| Compound | Symmetry | Case | Method | Energy of substitution [eV] |
|---|---|---|---|---|
| Ag5In | R3m, No. 160 | substitutional Sn impurity at the In site (Sn_In), sublattice concentration 1/4 | PET-MAD-S 1.6 (machine-learned potential) | 0.4 |